crystal, space group, functional, result
Ga₃In₂As₅, #160, PET-OMat-S (machine-learned potential), unit cell volume (hexagonal axes) 784.8 Å³; number of formula units Z 3
Cd₄P₂I₃, #61, revPBE+D3, unit cell volume (Z = 8) 2025 Å³; volume per atom 28.12 Å³
PdCa₂O₄, #65, r²SCAN+D3(BJ)-ATM, unit cell volume 198.1 Å³; number of formula units Z 2
BP, Fm-3m, PBE+D3(BJ), unit cell volume 77.60 Å³; number of formula units Z 4; volume per atom 9.700 Å³
Au₃Ag₂MgCa, #5, r2SCAN, unit cell volume 273.1 Å³; number of formula units Z 2
RuCuBa₂O₆, #194, r²SCANh, unit cell volume (Z = 4) 524.8 Å³
NbTaTe, #99, rVV10, unit cell volume (Z = 2) 134.6 Å³
defect stannite zinc gallium selenide, -, r²SCAN+rVV10, unit cell volume 329.9 Å³; number of atoms in the cell 14
GaMo₂C, #187, MACE-MPA-0 (machine-learned potential), unit cell volume (Z = 1) 51.30 Å³; volume per atom 12.83 Å³
magnesium orthotitanate, #5, r2SCAN, unit cell volume (Z = 16) 1200 Å³
Na₃Cs₂Br₅, #12, PBEsol, unit cell volume 683.7 Å³; number of formula units Z 2; volume per atom 34.18 Å³
lime (calcium oxide), -, AM05, unit cell volume (Z = 4) 109.0 Å³